DFT results

Calculations on K₃NaNi₂O₄ (C2/m) (temperature: 300, mass of: Na, mass: 39.1) with Boltzmann equation in r2SCAN+U, with Na's mass set to 39.1 yield a mean relative phonon linewidth at room temperature (BTE, r2SCAN+U, one element's mass changed) of 13.21 %.